DFT results

According to r2SCAN, Rh<sub>5</sub>Tl<sub>2</sub>O<sub>10</sub> (space group P2<sub>1</sub>/m) has a magnetic moment of 0.00 μB/formula unit.

At the PBE level, Ni<sub>6</sub>Ge<sub>2</sub>Si (space group P-62m) shows a magnetic moment of 0.00 μB/formula unit.

At the r2SCAN+U level, VLiSi<sub>2</sub>O<sub>6</sub> (space group Pbcn) shows a magnetic moment of 0.00 μB/formula unit.

At the PBEsol level, HfFe<sub>2</sub>V (space group Fm-3m) shows a magnetic moment of 0.91 μB per formula unit.

At the r2SCAN level, Al<sub>2</sub>SrSi<sub>2</sub> (space group P-3m1) shows a magnetic moment per formula unit of 0.00 μB.

At the r2SCAN level, Sc<sub>4</sub>O<sub>4</sub>Se<sub>3</sub> (space group Amm2) shows a net moment of 0.00 μB/formula unit.

According to r2SCAN+rVV10, Na2AcNpCl8 (space group P2/m) has a magnetic moment of 4.00 μB/formula unit.

According to r2SCAN+rVV10, Pd<sub>3</sub>CsTe<sub>2</sub> (space group R-3m) (remark: the magnetic order is undecided) has a magnetic moment per formula unit of 0.22 μB.

According to BEEF-vdW, Fe<sub>2</sub>S<sub>3</sub>N (space group Pm) (remark: another spin order may be lower) has a magnetic moment per formula unit of 0.86 μB.

According to r2SCAN, Cu2TaNbO6 (space group R-3) has a net magnetic moment of 0.00 μB per formula unit.

According to r2SCAN+rVV10, TaLiTeO<sub>6</sub> (space group P-42<sub>1</sub>m) has a net moment of 0.00 μB/formula unit.

According to WC, Fe3CoPt4Ni4 (space group Pmm2) (remark: another spin order may be lower) has a net moment of 14.96 μB/formula unit.